Calculated properties

formula  space group  system  theory  remark  result  measured
barium trisulfide  No. 113  Se_S, on the 2c site with fractional coordinates (0, 0.5, 0.21)  r²SCAN+rVV10 with HSE06 band edges  further charges may be stable  charge-state transition level (0/+) referenced to the VBM 0.10 eV; charge-state transition level (0/+) under the CBM 2.37 eV  -
Y4LaAs5  No. 12  -  r²SCAN+rVV10  -  Re εr at 633 nm wavelength 8.2; ε2 at 633 nm 10  -
Zn5CdSe4Te2  No. 157  ε_biax = +1.6% in the (0001) plane  DFT (r2SCAN)  -  average electron effective mass 0.12 m0  -
Ga3Al2P3S3  Pmm2  Si on Ga's site, site 1a at 0 0 0  r²SCAN with HSE06 band edges  further charges may be stable  charge-state transition level (-/+) referenced to the VBM 2.50 eV; charge-state transition level (-/+) under the CBM 0.17 eV  -
SnN2  Pa-3  -  DFT (r2SCAN)  -  Sn-projected mean phonon frequency 193 cm^-1; N-projected mean phonon frequency 578 cm^-1  -
AlInO3  No. 194  Cl_O, 4f site at (1/3, 2/3, 0.09), at the chemical potential limit minimizing the defect formation energy  r²SCAN with HSE06 band edges  -  defect formation energy at mid-gap 2.10 eV  -
Bi4Pd4Ba3  No. 47  -  r²SCAN+rVV10  -  mean imaginary part of the interband dielectric function from 800 to 2500 nm 15  -
TiSr3O5  No. 140  holes  HSE06 + spin-orbit coupling  -  maximum power factor divided by relaxation time at 300 K 44 ×10¹⁰ W/(m K² s); maximum power factor divided by relaxation time at 600 K 71 ×10¹⁰ W/(m K² s); maximum power factor divided by relaxation time at 900 K 84 ×10¹⁰ W/(m K² s)  -
Cr2Mn  Cmcm  -1.6% biaxial strain in the (010) plane  CHGNet 0.3.0 (machine-learned potential)  -  lowest zone-center optical phonon frequency (negative if imaginary) 31.74 cm^-1  -
PbZr3C(1 1 0) surface  No. 221  -  r²SCAN+rVV10  -  vacuum work function 3.10 eV  -
AgCuInGaTe4  I-4  (110) surface, ending in Te over AgGa and, on the other side, ending in CuInTe2 over Te  r²SCAN+rVV10  -  average surface energy 0.44 J m-2; mean direction-averaged surface stress (tensile positive) 0.5 N/m  -
ZnPt2ScCa  No. 119  -  DFT (r2SCAN)  -  calculated Eg 0.00 eV  -
monoclinic magnesium wolframate  -  -  DFT (r2SCAN)  -  energy above the convex hull 0.0 meV atom⁻¹; energy of cohesion 6.16 eV atom⁻¹; volumetric mass density 6.89 g/cm^3; heat of formation with spin-orbit effects included -2.645 eV atom⁻¹  density 6.89 g/cm³, formation enthalpy -366.3 kcal/mol (298 K)
BaBe2B2O6  No. 15  -  hybrid DFT (HSE06)  -  calculated Eg^dir 7.58 eV; calculated electronic band gap Eg with SOC included 7.44 eV  -
LiBe3AlC2H2  No. 186  -  DFT (r2SCAN)  -  volumetric mass density 1.83 g/cm^3; E_hull (compound itself excluded from the hull) 60 meV atom⁻¹; energy of cohesion 4.29 eV atom⁻¹  -
C6H4CuN5  No. 2  holes  r²SCAN + spin-orbit coupling  The holes are so heavy that they may hop rather than move in bands, which the calculation assumes  maximum power factor divided by relaxation time at 300 K 5.0 ×10¹⁰ W/(m K² s); maximum power factor divided by relaxation time at 600 K 5.0 ×10¹⁰ W/(m K² s); maximum power factor divided by relaxation time at 900 K 4.4 ×10¹⁰ W/(m K² s)  -
lead(II) oxalate  No. 15  -  r²SCAN+rVV10  -  a-axis length 10.46 Å; unit-cell edge length b 5.320 Å; unit cell dimension c 7.705 Å; volumetric mass density 5.437 g/cm^3; average nearest-neighbor distance 1.428 Å; ∠(a, c) of the conventional cell 122.8 degrees  -
Cu2SrBS4  No. 121  -  DFT (r2SCAN)  -  saturation magnetization 0.034 T; spin polarisation at the Fermi level -10 %  -
SnCo3CaGe  No. 187  -  DFT-PBEsol  -  stiffness matrix element C33 278.0 GPa; stiffness matrix element C44 85.85 GPa; Hill-averaged Poisson ratio 0.264; speed of sound (longitudinal, polycrystalline) 5.518 km/s; aggregate shear-wave velocity VS 3.124 km/s; Debye temperature derived from elastic moduli 413.0 K  -
zinc aluminate spinel  No. 227  under +4.5% shear between [001] and [110]  GW (G₀W₀@r²SCAN)  -  calculated Eg 6.66 eV  -
PaSc2Tl2S6  No. 12  -  r²SCAN+rVV10  -  on-site magnetic moment m_Pa 0.87 μ_B  -
Cd2PdLa(1 1 2) surface  No. 63  top layer PdCd, then LaCd  DFT (r2SCAN)  -  vacuum work function 3.58 eV  -
CoReAs2  P63/mmc  -  rSCAN  -  DOS within ~0.2 eV of EF 0.622 states/eV per atom  -
Cu2YCa2  No. 127  -  DFT (r2SCAN)  -  unscreened Drude ħω_p 2.84 eV; minimum unscreened plasma energy over polarizations 2.41 eV; lowest bulk plasmon energy 10.66 eV; plasmonic figure of merit −ε′/ε″ at 633 nm 0.54; opaque-surface solar absorptance α_sol 37 %; daylight transmittance of a 10 nm film 36 %  -